Calculated properties

Tl3AlNi6Y2 [C2/m] was studied in r²SCAN, where its unit cell volume equals 409.2 Å³ and its number of atoms in the cell equals 24.
β-PbO [Pbcm] was studied in CHGNet 0.3.0+D3(BJ) (machine-learned potential), where its unit-cell volume (8 atoms) equals 151.0 Å³ and its volume per atom equals 18.88 Å³.
Within GGA-PBEsol, WVAsP [Pmn21] is found to have a unit cell volume (Z = 2) of 116.2 Å³.
Within r²SCAN, Ga3MgSc4 [R-3m] is found to have a volume of the conventional unit cell (hexagonal axes) of 466.6 Å³ and a number of atoms in the cell of 24.
Within r²SCAN, KPt5(CN)11 [P1] is found to have a volume of the conventional unit cell of 516.6 Å³ and a number of atoms in the cell of 28.
Within TPSS, ordered Hf0.5Zr0.5Ta0.5Nb0.5O4 [Cmm2] is found to have a unit cell volume of 298.7 Å³ and a number of atoms in the cell of 24.
Within r2SCAN+rVV10, Sc2PbS4 [R-3m] is found to have a volume of the conventional unit cell (hexagonal axes) of 476.3 Å³ and a number of formula units Z of 3.
LiSbSBr2 [Cmcm] was studied in r2SCAN+rVV10, where its cell volume (Z = 4) equals 479.2 Å³.
Within rev-vdW-DF2, titanium trisulfide [P21/m] is found to have a unit-cell volume of 147.2 Å³ and a number of formula units Z of 2.
Within r²SCAN, ScBa2O3F [P4/nmm] is found to have a unit cell volume (Z = 2) of 234.3 Å³ and a volume per atom of 16.74 Å³.
SbB2As3 [P-6m2] was studied in PBE+D3(BJ), where its unit-cell volume equals 249.1 Å³ and its number of atoms in the cell equals 12.
Ba2Se3 [I41md] was studied in HSE, where its volume of the conventional unit cell equals 649.5 Å³ and its number of formula units Z equals 4.